Computed values

| Crystal | Symmetry | Case | Functional | Remark | Result |
|---|---|---|---|---|---|
| orthorhombic BaLa2O4 (barium lanthanum oxide) | Pnma, No. 62 | - | r2SCAN meta-GGA | - | ratio of bulk modulus to shear modulus 2.08; compressional wave velocity 4.77 km/s; sound velocity vT (shear mode) 2.58 km/s; mean sound velocity vm 2.88 km/s; Debye temperature 328 K; κ_min 0.81 W/m-K |
| Na2NpO4 | Pbam | - | r2SCAN+U | - | energy above the convex hull 0.0 meV/atom; ρ_calc 6.05 g cm⁻³ |
| trigonal Br2 Ge1 La2 | P-3m1, No. 164 | under +1.12% shear between [1-100] and [11-20] | rev-vdW-DF2 | - | calculated band gap 0.3 eV |
| Ruddlesden–Popper Ba3Zr2O7 | - | negative charge carriers (e⁻) | r2SCAN+SOC | - | Seebeck coefficient S at T = 600 K and doping concentration 1e+18 cm⁻³ -560 uV/K; Seebeck coefficient S at T = 600 K and doping concentration 1e+19 cm⁻³ -362 uV/K; Seebeck coefficient S at T = 600 K and doping concentration 1e+20 cm⁻³ -174 uV/K; Seebeck coefficient S at T = 600 K and doping concentration 1e+21 cm⁻³ -65 uV/K |
| ScAs contact to Si(100) | - | - | r2SCAN meta-GGA | - | γ_int 1.32 J m⁻² |
| trigonal Pd3IrTe4 (palladium iridium telluride) | P-3m1, No. 164 | (10-14)-oriented surface | r2SCAN meta-GGA | - | γ_surf 0.5 J m⁻² |
| Mg2GaPN4 | Pmn21 | Li on Mg's site, in the growth that favours it most | r2SCAN with HSE06 band edges | further charges may be stable | formation energy at the VBM for charge state 0 1.75 eV; formation energy at the VBM for charge state -1 2.75 eV |
| sulvanite-type copper vanadium selenide | - | point defect As_Se, under the most favorable growth conditions for the defect | r2SCAN with HSE06 band edges | further charges may be stable | formation energy at the VBM for charge state 0 1.17 eV; formation energy at the VBM for charge state -1 1.49 eV |
| orthorhombic intermetallic Pd5Sn2 | Cccm, No. 66 | - | r2SCAN meta-GGA | - | E_f -0.5 eV atom⁻¹ |
| rhombohedral intermetallic La4RhAu2In | R-3m, No. 166 | - | DFT (PBEsol) | - | average DOS within approximately ±0.2 eV of the Fermi level 0.725 states/eV per atom |
| monoclinic scandium orthoniobate (ScNbO4) | C2/m, No. 12 | at a temperature of 300 K | r2SCAN meta-GGA | - | median vg of heat-carrying phonons along the direction of lowest κ 2.5 km/s; median lifetime of phonons carrying heat along the worst-conducting direction 9.9 ps |
| orthorhombic LaCuAs2 (lanthanum copper arsenide) | Fmm2, No. 42 | - | r2SCAN meta-GGA | - | ρ_calc 6.98 g cm⁻³ |
| trigonal C2 Nb3 P2 Ti1 | P3m1, No. 156 | - | MACE-MPA-0 (machine-learned potential) | - | lowest zone-centre optic mode frequency (negative when imaginary) 108.9 cm^-1 |
| Sc2TeS2 | Immm | electrons | r2SCAN+SOC | The undoped crystal's own electrons and holes change the coefficient by 10 μV/K or more up to 10¹⁸ per cm³ at 900 K, and the second set's often at heavier doping and lower temperature too. Those values hang on the gap, and on giving electrons and holes the same relaxation time. r2SCAN usually makes a gap too narrow. HSE06 gives these bands a gap of 1.43 eV | peak τ-scaled power factor σS²/τ at 300 K under the constraint abs(S) ≥ 100 μV K⁻¹ 7.4 ×10¹⁰ W/(m K² s) |
| triclinic C32H32N6O2 | P-1, No. 2 | - | r2SCAN+rVV10 | - | effective electron mass at 6° to the c direction 6.5 m₀; electron effective mass along a direction 10° from [1−10] 16 m₀ |
| triclinic intermetallic Zr8OsRu | P-1, No. 2 | under uniaxial strain of +0.8% in the [001] direction | r2SCAN meta-GGA | - | calculated band gap 0.0 eV |
| Ag2F(01-11) (P-3m1) deposited on TiAl3(101) (I4/mmm) | - | - | r2SCAN+rVV10 | - | interfacial work of separation 2.82 J m⁻²; shortest distance across the interface 1.76 Å; contact potential across the interface 0.29 eV |
| In2GaAs2Sb | P-3m1 | - | HSE06 hybrid DFT | - | calculated band gap 0.0 eV |
| tetragonal CdSnSb2 (cadmium tin antimonide) | I-42d, No. 122 | at a temperature of 600 K | r2SCAN+rVV10 | - | cubic anharmonic force as a percentage of the harmonic force at classical thermal displacements 28; percent 4-phonon contribution to τ⁻¹ of heat-carrying phonons 35; percentage of κ_lat carried by phonon coherences 5 |
| tetragonal Ag1 B1 O4 Zn2 | I-42m, No. 121 | at a temperature of 300 K | r2SCAN meta-GGA | - | κ_lat 6.6 W/m-K; κL (isotopically pure) 6.8 W/m-K; lattice contribution to the thermal conductivity with 100 nm grains 4.4 W/m-K; thermal diffusivity due to phonons 2.3 mm²/s; isochoric volumetric heat capacity 2.87 MJ/(m³ K); heat-capacity-weighted anharmonic linewidth (% of frequency) 2.0 |
| orthorhombic SrZn2MoN4 (strontium zinc molybdenum nitride) | Ama2, No. 40 | - | r2SCAN meta-GGA | - | magnetic moment 0.0 μB/atom |
| antiperovskite Pr3InN | Pm-3m | - | r2SCAN meta-GGA | - | shear modulus 54 GPa; elastic modulus (E) 131 GPa |
| monoclinic MnRhPuO6 (manganese rhodium plutonium oxide) | C2/c, No. 15 | - | r2SCAN+U | - | hole band mass in a direction inclined at 3° to [001] 1.7 m₀; hole effective mass at 3° from the normal to the bc plane 3.1 m₀; hole eff. mass (b direction) 4.3 m₀ |
| rhombohedral Rb3Bi3SnS8 (rubidium bismuth tin sulfide) | R-3m, No. 166 | - | r2SCAN+rVV10 shifted to the HSE06 gap | - | calculated onset energy in excess of the band gap Eg 0.65 eV; photon energy at which the direct absorption coefficient reaches 10 μm⁻¹ 3.26 eV; α at 589 nm (direct transitions only) 0.00 per μm; ideal PCE at 0.5 μm absorber thickness (direct transitions only) 7.6 % |
| tetragonal MgNi2RuC (magnesium nickel ruthenium carbide) | P4/mmm, No. 123 | - | r2SCAN meta-GGA | - | plasma energy 1.47 eV; rms band velocity at the Fermi level 3.11 ×10⁵ m/s; ρ0λ product 81.1 ×10⁻¹⁶ Ω m²; lowest free-carrier plasma energy 1.31 eV; largest principal plasma frequency 1.73 eV; product of bulk resistivity and mean free path (ρ0λ) along the optimal axis 60.1 ×10⁻¹⁶ Ω m² |
| YAl2 | P63/mmc | - | r2SCAN meta-GGA | - | volume-specific absorption cross-section σ_abs/V of a small sphere in H₂O (400–700 nm) 12 μm²/μm³; volume-specific absorption cross-section σ_abs/V of a small sphere in H₂O (700–1350 nm) 4.5 μm²/μm³ |
| Zr2TaRu | Imm2 | - | r2SCAN meta-GGA | - | Fermi-level density of states g(EF) in the presence of SOC 0.81 per eV per atom; E_coh with spin-orbit coupling 6.46 eV atom⁻¹ |
| InSiTe3 | P-31m | electrons | HSE06+SOC | - | Seebeck coefficient S at T = 600 K and doping concentration 1e+18 cm⁻³ -561 uV/K; Seebeck coefficient S at T = 600 K and doping concentration 1e+19 cm⁻³ -364 uV/K; Seebeck coefficient S at T = 600 K and doping concentration 1e+20 cm⁻³ -180 uV/K; Seebeck coefficient S at T = 600 K and doping concentration 1e+21 cm⁻³ -60 uV/K |
| triclinic cyclopentadienylzirconium tribromide (ZrC5H5Br3) | P-1, No. 2 | - | r2SCAN+SOC | - | SOC-induced valence-band spin splitting 0.00 meV; linear-in-k valence-band spin-splitting parameter 0.00 eV Å; conduction-electron spin splitting 0.00 meV; spin-splitting coefficient α for conduction electrons 0.00 eV Å |
| monoclinic AgHgVO4 (silver mercury vanadium oxide) | C2, No. 5 | - | r2SCAN shifted to the HSE06 gap | - | real part of the refractive index at 589 nm with the electric field 3° off the a axis 2.23; refractive index for 589 nm light polarised parallel to the b-axis 2.26; refractive index at 589 nm nearly normal to the ab plane 2.39 |
| monoclinic F4 O2 Te1 Tl2 | C2/m, No. 12 | - | r2SCAN+rVV10 | - | average Bader volume of Tl 26.4 Å³; average Bader volume of Te 8.5 Å³; average Bader volume of O 15.2 Å³; average Bader volume of F 13.7 Å³ |
| hexagonal intermetallic LiCu2Sn | P6_3/mmc, No. 194 | - | r2SCAN meta-GGA | - | reflectivity (450 nm) 44 %; reflectivity (550 nm) 34 %; reflectivity (633 nm) 40 %; reflectivity (650 nm) 42 % |